Computed values

At the r2SCAN level, In2PtRh3Y2 (space group P3m1, no. 156) shows an interband part of Im ε(ω) at a photon energy of 0.5 eV of 76, an interband part of Im ε(ω) at a photon energy of 0.75 eV of 53, an interband part of Im ε(ω) at a photon energy of 1 eV of 34, an interband part of Im ε(ω) at a photon energy of 1.25 eV of 34, an interband part of Im ε(ω) at a photon energy of 1.5 eV of 28 and an interband part of Im ε(ω) at a photon energy of 2 eV of 19.
According to r2SCAN+rVV10, Y8CTe3Se3 (space group R-3m) has an interband part of Im ε(ω) at a photon energy of 0.5 eV of 14, an interband part of Im ε(ω) at a photon energy of 0.75 eV of 28, an interband part of Im ε(ω) at a photon energy of 1 eV of 22, an interband part of Im ε(ω) at a photon energy of 1.25 eV of 18, an interband part of Im ε(ω) at a photon energy of 1.5 eV of 14 and an interband part of Im ε(ω) at a photon energy of 2 eV of 8.4.
According to r2SCAN, AlNb2Zr (space group P4/mmm, no. 123) has an interband part of Im ε(ω) at a photon energy of 0.5 eV of 61, an interband part of Im ε(ω) at a photon energy of 0.75 eV of 59, an interband part of Im ε(ω) at a photon energy of 1 eV of 40, an interband part of Im ε(ω) at a photon energy of 1.25 eV of 31, an interband part of Im ε(ω) at a photon energy of 1.5 eV of 30 and an interband part of Im ε(ω) at a photon energy of 2 eV of 28.
According to r2SCAN, Zn2Pd2Mg (space group P4/mbm, no. 127) has an interband part of Im ε(ω) at a photon energy of 3 eV of 8.6 and an interband part of Im ε(ω) at a photon energy of 5 eV of 5.2.
At the r2SCAN+rVV10 level, SnPd3Te (space group Pmmn, no. 59) shows an interband part of Im ε(ω) at a photon energy of 0.5 eV of 65, an interband part of Im ε(ω) at a photon energy of 0.75 eV of 38, an interband part of Im ε(ω) at a photon energy of 1 eV of 41, an interband part of Im ε(ω) at a photon energy of 1.25 eV of 37, an interband part of Im ε(ω) at a photon energy of 1.5 eV of 30 and an interband part of Im ε(ω) at a photon energy of 2 eV of 16.
At the r2SCAN level, MoTa2 (space group Cmcm, no. 63) shows an interband part of Im ε(ω) at a photon energy of 3 eV of 19 and an interband part of Im ε(ω) at a photon energy of 5 eV of 17.
At the r2SCAN level, YCo2Ga5 (space group Immm) shows an interband part of Im ε(ω) at a photon energy of 3 eV of 15 and an interband part of Im ε(ω) at a photon energy of 5 eV of 11.
At the r2SCAN level, LaCuZn11 (space group C2/m) shows an interband part of Im ε(ω) at a photon energy of 0.5 eV of 90, an interband part of Im ε(ω) at a photon energy of 0.75 eV of 62, an interband part of Im ε(ω) at a photon energy of 1 eV of 42, an interband part of Im ε(ω) at a photon energy of 1.25 eV of 33, an interband part of Im ε(ω) at a photon energy of 1.5 eV of 35 and an interband part of Im ε(ω) at a photon energy of 2 eV of 34.
According to r2SCAN, W5Ti (space group Cmmm, no. 65) has an interband part of Im ε(ω) at a photon energy of 0.5 eV of 66, an interband part of Im ε(ω) at a photon energy of 0.75 eV of 44, an interband part of Im ε(ω) at a photon energy of 1 eV of 34, an interband part of Im ε(ω) at a photon energy of 1.25 eV of 33, an interband part of Im ε(ω) at a photon energy of 1.5 eV of 32 and an interband part of Im ε(ω) at a photon energy of 2 eV of 23.
According to r2SCAN, Sr5Si3 (space group I4/mcm) has an interband part of Im ε(ω) at a photon energy of 3 eV of 11 and an interband part of Im ε(ω) at a photon energy of 5 eV of 5.2.
According to r2SCAN, CuAg9 (space group Pmmm) has an interband part of Im ε(ω) at a photon energy of 3 eV of 1.5 and an interband part of Im ε(ω) at a photon energy of 5 eV of 4.1.
According to r2SCAN, Al3Au4MgCa2 (space group P-4m2, no. 115) has an interband part of Im ε(ω) at a photon energy of 0.5 eV of 107, an interband part of Im ε(ω) at a photon energy of 0.75 eV of 58, an interband part of Im ε(ω) at a photon energy of 1 eV of 33, an interband part of Im ε(ω) at a photon energy of 1.25 eV of 30, an interband part of Im ε(ω) at a photon energy of 1.5 eV of 25 and an interband part of Im ε(ω) at a photon energy of 2 eV of 13.
At the r2SCAN level, SnCu3SeS3 (space group Cm, no. 8) shows an interband part of Im ε(ω) at a photon energy of 0.5 eV of 21, an interband part of Im ε(ω) at a photon energy of 0.75 eV of 5.9, an interband part of Im ε(ω) at a photon energy of 1 eV of 2.7, an interband part of Im ε(ω) at a photon energy of 1.25 eV of 1.1, an interband part of Im ε(ω) at a photon energy of 1.5 eV of 1.3 and an interband part of Im ε(ω) at a photon energy of 2 eV of 4.3.
At the r2SCAN level, BiSnMg4 (space group C2/c, no. 15) shows an interband part of Im ε(ω) at a photon energy of 3 eV of 17 and an interband part of Im ε(ω) at a photon energy of 5 eV of 4.0.
At the r2SCAN+rVV10 level, Bi4Y5S (space group I4/m, no. 87) shows an interband part of Im ε(ω) at a photon energy of 3 eV of 11 and an interband part of Im ε(ω) at a photon energy of 5 eV of 9.2.
According to r2SCAN, AlCa2Si2 (space group Immm, no. 71) has an interband part of Im ε(ω) at a photon energy of 0.5 eV of 18, an interband part of Im ε(ω) at a photon energy of 0.75 eV of 8.6, an interband part of Im ε(ω) at a photon energy of 1 eV of 12, an interband part of Im ε(ω) at a photon energy of 1.25 eV of 17, an interband part of Im ε(ω) at a photon energy of 1.5 eV of 27 and an interband part of Im ε(ω) at a photon energy of 2 eV of 14.